Simulation summary

[RPBE] BaMg₆Zn₄ (101̄0) surface [#187]: adsorption energy of C by RPBE = 3.18 eV